Computed values

Compound  Symmetry  Case  Method  Remark  Result
ilmenite-type MnMgO3  -  calculated at 600 K  r²SCAN+U  -  lattice thermal conductivity (kL) 9.9 W m-1 K-1; lattice thermal conductivity without isotope scattering 10 W m-1 K-1; lattice thermal conductivity of a polycrystal with 100 nm grains 7.1 W m-1 K-1; lattice component of thermal diffusivity 2.5 mm²/s; CV per unit volume 3.89 MJ/(m³ K); mode-heat-capacity-weighted average anharmonic linewidth as a percentage of frequency 1.8
Ba3MgAg3  C2/m  -  r2SCAN  -  shear modulus of elasticity 9.9 GPa; tensile modulus 26.0 GPa; Poisson ratio (ν) 0.31; mass density 5.24 g/cm^3; bulk modulus 22.3 GPa; A^U 1.1
I41md NbP(001) on P63/mmc BaAgSb(10-10)  -  -  r²SCAN+rVV10 with HSE06 band edges  this method failed a lab check: a barrier's change between two metals on one substrate  Ec − EF at the interface 0.61 eV
orthorhombic VMg2N3  #36  Al_Mg  r²SCAN with HSE06 band edges  -  PL band width W(300 K) for hole capture by the 0 state 0.35 eV
tetragonal Pd8TeS  #81  biaxially strained by -2.4% in the (001) plane  PBEsol  -  calculated band gap Eg 0.00 eV
orthorhombic AlGa2La6  #71  -  r2SCAN  -  lanthanum 5d density of states at the Fermi energy per eV per lanthanum atom 0.86; lanthanum 4f density of states at the Fermi energy per eV per lanthanum atom 0.082; gallium 4s density of states at the Fermi energy per eV per gallium atom 0.012; gallium 4p density of states at the Fermi energy per eV per gallium atom 0.45; aluminum 3p density of states at the Fermi energy per eV per aluminum atom 0.39
triclinic RbB3S5  #1  -  PBEsol  without LO-TO splitting  maximum zone-center phonon frequency (no LO-TO splitting) 958 cm⁻¹
cubic AgMg7  #225  -  r2SCAN  -  interband ε2 at 0.5 eV 59; interband ε2 at 0.75 eV 75; interband ε2 at 1 eV 54; interband ε2 at 1.25 eV 28; interband ε2 at 1.5 eV 18; interband ε2 at 2 eV 8.7
cubic CdReLaH6  #216  -  HSE06  -  calculated smallest direct band-gap energy Eg,dir 3.01 eV; calculated energy gap including spin-orbit interaction 2.42 eV; calculated direct gap Eg,dir with spin-orbit coupling included 2.78 eV
rhombohedral Al2NaCsBr8  #148  -  r²SCAN+rVV10  -  Na NQCC (absolute value) 0.171 MHz; highest ν_NQR(Na) 0.085 MHz; electric field gradient Vzz at Al -0.127 ×10²¹ V/m²; ηQ(Al) 0.00; Al NQCC (absolute value) 0.449 MHz; highest ν_NQR(Al) 0.135 MHz
monoclinic Zn2NiCuGe  #13  superlattice, 2/2 stacking  PBEsol  -  V/N 13.8 Å³/atom
Na3As  P63/mmc  electrons  r²SCAN + spin-orbit coupling  The undoped crystal's own electrons and holes change the coefficient by 10 μV/K or more up to 10¹⁸ per cm³ at 900 K, and the second set's often at heavier doping and lower temperature too. Those values hang on the gap, and on giving electrons and holes the same relaxation time. r2SCAN usually makes a gap too narrow. HSE06 gives these bands a gap of 0.66 eV  thermopower at room temperature for a doping level of 1e+18 cm⁻³ -209 μV/K; thermopower at room temperature for a doping level of 1e+19 cm⁻³ -72 μV/K; thermopower at room temperature for a doping level of 1e+20 cm⁻³ -22 μV/K
monoclinic HfBaSb2O8  #12  biaxially strained by -0.75% in the (001) plane  PBEsol  -  calculated min. direct gap 2.436 eV
orthorhombic indium monosulfide (010)/orthorhombic barium titanate (010) interface  -  -  r²SCAN+rVV10  -  ideal work of separation 1.02 J/m²; shortest distance across the interface 2.13 Å; interface dipole 2.40 eV
PdBiAs2  C2/m  -  r2SCAN  -  palladium 4d density of states at the Fermi energy per eV per palladium atom 0.21; bismuth 6s density of states at the Fermi energy per eV per bismuth atom 0.029; bismuth 6p density of states at the Fermi energy per eV per bismuth atom 0.59; arsenic 4s density of states at the Fermi energy per eV per arsenic atom 0.026; arsenic 4p density of states at the Fermi energy per eV per arsenic atom 0.16
Ba2SnBiAs  P21/m  -  r²SCAN+rVV10  -  vibrational free energy F_vib at T = 50 K 14 meV per atom; vibrational free energy F_vib at T = 100 K 5 meV per atom; vibrational free energy F_vib at T = 200 K -30 meV per atom; vibrational free energy F_vib at T = 298 K -77 meV per atom; vibrational free energy F_vib at T = 600 K -264 meV per atom; vibrational free energy F_vib at T = 1000 K -572 meV per atom
tetragonal Pt4CaBa2Sb3  #115  -  r²SCAN+rVV10  -  DOS at EF 0.44 per eV per atom
tetragonal BiSr4As2  #122  -  r²SCAN+rVV10  -  electric field gradient Vzz at Sr -2.74 ×10²¹ V/m²; ηQ(Sr) 0.78; Sr NQCC (absolute value) 20.2 MHz; highest ν_NQR(Sr) 3.19 MHz; electric field gradient Vzz at Bi 10.7 ×10²¹ V/m²; ηQ(Bi) 0.00
orthorhombic HgLa3O  #74  -  r²SCAN+rVV10  -  V/N 25.4 Å³/atom
orthorhombic GaIn2Rh3  #65  -  r2SCAN  -  lightness in the CIE L*a*b* color space 75; CIELAB a* (+ red, − green) 0.00; yellowness (b*) 1; CIELAB chroma 1
monoclinic CdPb2O2BrCl  #8  -  r²SCAN+rVV10  -  electron m* at 9° relative to the a axis 0.33 m_0; electron mass parallel to the b-axis 0.42 m_0; electron effective mass at 9° from the normal to the ab plane 1.6 m_0
TiGeO4  I-4m2  -  r2SCAN  -  Kurtz–Perry effective second-harmonic generation coefficient dKP 7.88 pm/V; d_max for E(2ω) ∥ E(ω) 10.8 pm/V; Miller coefficient 0.137 pm/V
orthorhombic Pd6ScGe  #38  -  r2SCAN  -  reflectivity at 450 nm 53 %; reflectivity at 550 nm 58 %; reflectivity at 633 nm 59 %; reflectivity at 650 nm 59 %
tetragonal GaPt9Hf2  #123  -  r2SCAN  -  bulk elastic modulus 244 GPa